DFT results

I4/mmm In (110)/Cmc21 Ge2ON2 (110) / r2SCAN+rVV10 (remark: this method failed a lab check: work of separation) / W_sep: 1.57 J m⁻²
Cc Cu2SiS3 (010)/Pm-3m ScF3 (110) / r2SCAN+rVV10 / W_sep: 0.835 J m⁻² / shortest interfacial contact distance: 1.66 Å / interface dipole potential step ΔV: -0.670 eV
Fm-3m PbF2 (111)/Fd-3m Ge (111) / r2SCAN+rVV10 / W_sep: 0.492 J m⁻² / shortest interfacial contact distance: 3.25 Å / interface dipole potential step ΔV: 0.278 eV
Fm-3m SrF2(110) on Pa-3 RuSe2(100) / r2SCAN+rVV10 / W_sep: 0.36 J m⁻² / shortest interfacial contact distance: 2.20 Å / interface dipole potential step ΔV: -1.21 eV
Fd-3m YPt2 (111)/I4/mmm Pt2Si (101) / r2SCAN+rVV10 / W_sep: 3.22 J m⁻² / shortest interfacial contact distance: 2.52 Å / work function difference (YPt2 minus Pt2Si): -1.31 eV
film of Cr (110) on LiF (001) / r2SCAN+rVV10 (remark: this method failed a lab check: a work of adhesion's change between two substrates) / W_sep: 0.34 J m⁻² / work of adhesion Wad (at most 2γ_metal): 0.34 J m⁻² / contact angle (CA): 153 degrees
film of Rh (001) on Zr-terminated SrZrO3 (010) / r2SCAN+rVV10 (remark: this method failed a lab check: a work of adhesion's change between two substrates) / W_sep: 1.71 J m⁻² / work of adhesion Wad (at most 2γ_metal): 1.71 J m⁻² / contact angle (CA): 116 degrees
I41/amd CaCrO4 (110)/I41/amd LuVO4 (110), fit 2 / r2SCAN+rVV10 / W_sep: 1.78 J m⁻² / shortest interfacial contact distance: 2.29 Å / interface dipole potential step ΔV: -0.595 eV
P-62m Pd2Si (11-21)/R-3m LiCoO2 (0001) / r2SCAN+rVV10 (remark: this method failed a lab check: work of separation) / W_sep: 0.86 J m⁻²
Ia-3 La2O3(110) on Pm-3m TlCl(110) / r2SCAN+rVV10 / W_sep: 0.772 J m⁻² / shortest interfacial contact distance: 2.38 Å / interface dipole potential step ΔV: -1.55 eV
F-43m AlP(110) on Pna21 CdP2(100) / r2SCAN+rVV10 / W_sep: 1.13 J m⁻² / shortest interfacial contact distance: 2.44 Å / interface dipole potential step ΔV: 0.810 eV
P63mc GaN (10-10)/Pnma YAlO3 (110) / r2SCAN+rVV10 / W_sep: 2.08 J m⁻² / shortest interfacial contact distance: 1.87 Å / interface dipole potential step ΔV: 0.65 eV